First-principles data

[rev-vdW-DF2] tetragonal WZnO₄ (space group No. 82): unit-cell volume (Z = 2) = 291.4 Å³